PET-MAD, harmonic, at constant volume, on a structure that the potential relaxed and DFT didn't run on Ga₇Ge₂ (P-1, no. 2) finished: harmonic vibrational heat capacity at T = 298 K using a machine-learning force field (MLFF) = 214.2 J/(mol K)